monoclinic CrBiSe3 (P2_1/m), at 300 K by r²SCAN+rVV10 → cubic forces at classical thermal displacements percent of harmonic 18, four phonon percent of heat carrying phonons scattering 5, tunnelling percent of conductivity 2
tetragonal SrB2C2 (I4/mcm), at 600 K by r2SCAN meta-GGA → lattice thermal conductivity (a) 25 W/(m K), lattice thermal conductivity (b) 25 W/(m K), lattice thermal conductivity (c) 6.5 W/(m K)
tetragonal CuAg (P4/mmm) by DFT (PBEsol) → lowest optical phonon at the zone centre (negative if imaginary) 149.9 cm⁻¹
tetragonal Pt4Ba2Ge3Sb (P-4m2) by r2SCAN meta-GGA → states at the Fermi level 0.51 per eV per atom
baddeleyite-type hafnium dioxide, oxygen–hafnium divacancy (Vac(O)–Vac(Hf)) by r2SCAN meta-GGA (remark: the host may rearrange around v_Hf–v_O(0)) → transition level above valence band (0/-2) 0.83 eV
tetragonal Cd2GeSiAs4 (I-4) by HSE06 hybrid DFT → electronic permittivity 11.4, refractive index 3.38, birefringence 0.023, reflectance below the gap 0.296, electronic polarisability 36.0 Å³ per formula unit
tetragonal PtCoSr2N (P4/mmm) by r2SCAN meta-GGA → mean Bader charge (Sr) 1.39 e, mean Bader charge (Co) 0.24 e, mean Bader charge (Pt) -1.47 e, mean Bader charge (N) -1.56 e
tetragonal FeLaGe3 (I4mm) by r2SCAN meta-GGA → electrons per atom (filled shells, Ge 4s) 1.4, band centre from the Fermi level (filled shells, Ge 4s) -8.39 eV, electrons per atom (filled shells, Ge 4p) 2.7, band centre from the Fermi level (filled shells, Ge 4p) -3.05 eV